Computed values

Formula, Symmetry, System, Functional, Remark, Result
FeV3(PO4)6, "R3, No. 146", -, r2SCAN+U, -, formation energy -2.32 eV/atom
ZrTi2Te6, "P-31m, No. 162", -, r2SCAN+D3(BJ), -, lowest optical phonon at the zone centre (negative if imaginary) 74.21 cm⁻¹
NaClF6, "R-3, No. 148", -, LDA, doubtful: it relaxed to a cell whose proportions differ from the given one's by over 8%, lowest optical phonon at the zone centre (negative if imaginary) 54.57 cm⁻¹
Mn3Ni24Ge5, "Pm-3m, No. 221", "double counting: fixed, kelvin: 600", r2SCAN+DMFT at 600 K with a fixed double counting, -, "magnetic ions' share of the states at the poorer edge of the gap by DMFT, taken as 0 if there is no gap or a wide band sets it 0.00 %"